Computed values

TiNi5Cu2 (I4/mmm) (-1.6% biaxial strain in the (001) plane) was studied in r2SCAN meta-GGA, where its strain normal to the (001) plane equals 2.270 %.